First-principles data

Crystal  Symmetry  Method  Magnetic moment [μB/formula unit]
NaNiAsO₄  #148  PBE+U  0.00
Cu5GaRuV6O23  P21  r2SCAN+U+rVV10  0.00